DFT results

MACE-MPA-0 (machine-learned potential) predicts that TaMoRu2Au2 (Amm2) (remark: doubtful: the cell and its end members may not have kept one structure) has an energy relative to the composition-weighted average of TaRuAu and MoRuAu in their I4mm forms of 16.57 meV atom⁻¹.